We ran vdW-DF-cx on LaPd2As2 [Fmmm] and found that its unit cell volume (20 atoms) is 384.4 Å³.

When Li2BaMg2Si2 [R-3m] is calculated with SOGGA, the volume of the unit cell (hexagonal axes) is 456.4 Å³ and the number of atoms in the cell is 21.

When LaCo2As2 [I4/mmm] is calculated with PBEsol, the unit-cell volume is 166.6 Å³, the number of formula units Z is 2 and the volume per atom is 16.66 Å³.

When CaMg5As4 [P-3m1] is calculated with r²SCAN+D4, the unit cell volume is 219.9 Å³ and the number of formula units Z is 1.

We ran r2SCAN on Ba2N [R-3m] and found that its conventional cell volume (hexagonal axes, 9 atoms) is 320.1 Å³.

We ran r²SCAN50 on AuRhS2 [P2/c] and found that its volume of the conventional unit cell is 144.9 Å³, its number of formula units Z is 2 and its volume per atom is 18.11 Å³.

When TiGe3N4O2 [P1] is calculated with PBEsol, the cell volume V is 147.5 Å³ and the number of atoms in the cell is 10.

We ran r2SCAN on KNi4P3 [P4/mmm] and found that its conventional cell volume is 125.9 Å³ and its number of atoms in the cell is 8.

We ran PBE on Ge2SbAuTe5 [P3m1] and found that its cell volume V is 252.8 Å³, its number of atoms in the cell is 9 and its volume per atom is 28.09 Å³.

We ran PBE on B2 RuSi and found that its cell volume is 25.32 Å³ and its number of formula units Z is 1.

We ran r2SCAN on NiPdCu2 [P4/mmm] and found that its unit-cell volume is 48.76 Å³ and its number of formula units Z is 1.

We ran PBE on cubic SrF2 [Fm-3m] and found that its unit-cell volume is 200.7 Å³, its number of formula units Z is 4 and its volume per atom is 16.72 Å³.

We ran r²SCAN+SOC on LaCuSi3 [Fmm2] and found that its volume of the unit cell is 355.4 Å³, its number of atoms in the cell is 20 and its volume per atom is 17.77 Å³.

We ran r²SCAN+rVV10 on Ba2MnUTe6 [I4/m] and found that its conventional cell volume is 696.4 Å³, its number of atoms in the cell is 20 and its volume per atom is 34.82 Å³.

We ran TM on WPt2Al [P4/mmm] and found that its conventional cell volume (4 atoms) is 58.68 Å³ and its volume per atom is 14.67 Å³.

When Ba8Cu5AuZn2 [Fmm2] is calculated with r2SCAN (remark: doubtful: it relaxed to a cell whose proportions differ from the given one's by over 8%), the cell volume V is 2223 Å³ and the number of formula units Z is 4.

We ran rSCAN on Pb5STe4 [C2/m] and found that its cell volume is 658.7 Å³ and its number of formula units Z is 2.

When cubic CsHgCl3 [Pm-3m] is calculated with r²SCAN+rVV10, the unit cell volume is 147.3 Å³ and the number of atoms in the cell is 5.

When full-Heusler Ir2MnSi is calculated with PBE, the volume of the unit cell is 218.6 Å³, the number of atoms in the cell is 16 and the volume per atom is 13.66 Å³.

We ran OFR2 on SrCaCl2Br2 [P-1] and found that its unit cell volume is 350.1 Å³, its number of atoms in the cell is 12 and its volume per atom is 29.18 Å³.

When VMoPd [P4/nmm] is calculated with HSE06, the cell volume (Z = 2) is 86.74 Å³.

We ran r2SCAN on MgZn3Ti2O8 [C2/c] and found that its cell volume is 598.6 Å³, its number of atoms in the cell is 56 and its volume per atom is 10.69 Å³.

When rock-salt SrS [Fm-3m] is calculated with PET-MAD-S 1.6 (machine-learned potential), the unit cell volume is 221.2 Å³ and the number of atoms in the cell is 8.

We ran r2SCAN on Ca2FeH6 [Fm-3m] and found that its unit cell volume is 340.2 Å³, its number of atoms in the cell is 36 and its volume per atom is 9.450 Å³.